## CuFeSe2 (copper iron diselenide) (space group No. 111)
r2SCAN meta-GGA results
mean Cu on-site force constant: 68 N/m
mean Fe on-site force constant: 144 N/m
mean Se on-site force constant: 125 N/m

## Nb4Ni5Sn5 (space group No. 82)
r2SCAN meta-GGA results
first-order pressure coefficient of the electronic gap: 0.7 meV/GPa
computed volumetric deformation potential of the energy gap: -0.09 eV
computed rate of change of the minimum vertical gap with the natural logarithm of volume: -0.37 eV
B: 138 GPa

## Sr3ScZr2As6 (space group No. 12)
r²SCAN+rVV10 results
resistivity–mean free path product along the worst axis: 68.3 ×10⁻¹⁶ Ω m²

## Ca6Zn2O (space group No. 14)
r2SCAN meta-GGA results
volume: 27.4 Å³/atom

## monoclinic sodium hexafluorovanadate(III), (001) surface, terminated by Na over F
r²SCAN+U results
perpendicular relaxation of the outermost sodium atoms away from the slab's central plane: -0.31 Å

## MnPd3Ga2 (space group No. 123)
r2SCAN meta-GGA results
E_f: -0.56 eV atom⁻¹

## LiPb2Br6 (space group No. 58)
r²SCAN+rVV10 results
average Bader volume of Li: 3.9 Å³
average Bader volume of Pb: 23.5 Å³
average Bader volume of Br: 38.6 Å³

## MnIr3Al2 (space group No. 164)
DFT-LDA results
electronic density of states near the Fermi level (within about 0.4 eV): 0.362 states/eV per atom
electron spin polarization in an energy window around EF: 69.71 %
maximum site-projected spin moment: 3.447 μ_B

## TlBiCuCl6 (space group C2)
r²SCAN+rVV10 results
electron density-of-states effective mass: 15 m_0
Nc at 300 K: 1.4e+21 per cm³
energy separation to the next conduction band of the same spin: 2.73 eV
mh: 5.6 m_0
hole DOS effective mass: 10 m_0
effective density of states at the valence band edge at 300 K: 8.4e+20 per cm³

## CsPu2Br6 (space group P-31m)
r²SCAN+U results
E_above_hull: 2 meV atom⁻¹
mass density: 4.53 g cm⁻³

## NiV2O6 (nickel(II) metavanadate) (space group No. 2)
r²SCAN+U results
electron density-of-states effective mass: 5.7 m_0
Nc at 300 K: 3.4e+20 per cm³
energy separation to the next conduction band of the same spin: 0.00 eV
opposite-spin CB edge relative to the overall CB minimum: 0.03 eV
mh: 5.5 m_0
hole DOS effective mass: 4.2 m_0

## SrRuO3 (space group Cm)
PBEsol+U results
remark: without LO-TO splitting
maximum zone-center phonon frequency (no LO-TO splitting): 707 cm-1

## In(NO3)3 (indium trinitrate) (space group No. 9), Sn at the In position
r²SCAN with HSE06 band edges results
transition level (+1/−1) above Ev: 2.85 eV
transition level (+1/−1) below Ec: 2.45 eV

## LaPd2Au (space group No. 51)
r2SCAN meta-GGA results
E_f: -0.80 eV atom⁻¹

## Rb2KOsO4 (space group I4/mmm)
r2SCAN meta-GGA results
number of 2p electrons per oxygen atom in filled states: 4.9
VBM-referenced center of mass of the occupied O 2p partial DOS: -3.72 eV

## Y2CuTe (space group No. 63)
r2SCAN meta-GGA results
electronic density of states near the Fermi level (within about 0.2 eV): 0.552 states/eV per atom

## Pd4Au3Ga (space group No. 139), (100) surface
r2SCAN meta-GGA results
work function Φ: 5.05 eV

## La2Pt4InSi3 (space group P-4m2), +2% biaxial strain in the (001) plane, other dimensions held
MACE-MPA-0 (machine-learned potential) results
energy relative to the unstrained structure: 11.04 meV atom⁻¹
avg. in-plane stress (+ = tension): 4.290 GPa

## Zr5Al2C3 (space group No. 166)
r2SCAN meta-GGA results
abs. cross section per particle volume (small sphere in water, 400–700 nm): 14 μm²/μm³
abs. cross section per particle volume (small sphere in water, 700–1350 nm): 6.7 μm²/μm³

## Sr2Pd2In (space group No. 15)
r2SCAN meta-GGA results
C11: 84.2 GPa
C12: 34.9 GPa
C13: 48.1 GPa
C22: 81.6 GPa
C23: 38.7 GPa
C33: 88.3 GPa

## Pt4GeSe5 (space group No. 166)
PET-OMat-S (machine-learned potential) results
minimum optical phonon frequency ω_min at the Γ point (imaginary modes negative): -51.23 cm-1

## BaCa2Si3O9 (space group P-1)
r2SCAN meta-GGA results
number of 5p electrons per barium atom in filled states: 5.9
VBM-referenced center of mass of the occupied Ba 5p partial DOS: -10.36 eV
number of 3p electrons per silicon atom in filled states: 0.9
VBM-referenced center of mass of the occupied Si 3p partial DOS: -4.19 eV
number of 2p electrons per oxygen atom in filled states: 5.2
VBM-referenced center of mass of the occupied O 2p partial DOS: -2.39 eV

## YAuTe2 (space group No. 8)
r²SCAN+rVV10 results
electron effective mass along [010]: 0.32 m_0
electron effective mass along the c axis: 0.68 m_0
me* (⊥ bc): 26 m_0

## Na6ScTa3Si6O24 (space group No. 1)
r2SCAN meta-GGA results
magnetic moment per atom: 0.00 μ_B/atom

## Sr2Pd3SnGe4 (space group No. 115)
r2SCAN meta-GGA results
number of 4s electrons per germanium atom in filled states: 1.5
germanium 4s band centre (filled states only, Fermi level at zero): -8.53 eV
number of 4p electrons per germanium atom in filled states: 3.0
germanium 4p band centre (filled states only, Fermi level at zero): -3.01 eV

## Mn2FeSbO6 (space group P21/c)
r²SCAN+U results
electron effective mass: 2.80 m_0

## CeVO4 (space group I41/amd)
HSE06 hybrid DFT results
remark: in its own antiferromagnetic order
magnetic moment per atom: 0.00 μ_B/atom

## ZnNiAl4O8 (space group No. 160)
r²SCAN+U and HSE06 results
optical permittivity ε_opt: 3.23
lattice contribution to the permittivity ε_latt: 5.53
refractive index (RI): 1.80
double refraction: 0.007
sub-bandgap reflectance: 0.081
αel: 13.5 Å³ per formula unit

## Fd-3m YPt2(111) on Fm-3m Li3Sb(111)
r²SCAN+rVV10 results
shortest film–substrate distance: 2.57 Å
interfacial dipole energy: -0.140 eV

## CaIr2Ge2 (space group No. 139)
PBEsol + SOC results
ωp (E ∥ a): 3.7 eV
Drude plasma energy ħω_p in the c direction: 4.8 eV

## Pr2Bi (space group I4/mmm)
r²SCAN+rVV10 results
number of 5d electrons per praseodymium atom in filled states: 2.3
praseodymium 5d band centre (filled states only, Fermi level at zero): -1.50 eV
number of 6s electrons per bismuth atom in filled states: 1.6
bismuth 6s band centre (filled states only, Fermi level at zero): -11.04 eV
number of 6p electrons per bismuth atom in filled states: 3.7
bismuth 6p band centre (filled states only, Fermi level at zero): -2.63 eV

## amorphous Ge₅Te₅₂Se₄₃
r²SCAN+rVV10 results
remark: a learned potential made the glass; this method failed its lab check; its conductivities tend to be low
κAF(300 K): 0.132 W/m·K
thermal diffusivity coefficient at 300 K: 0.110 mm²/s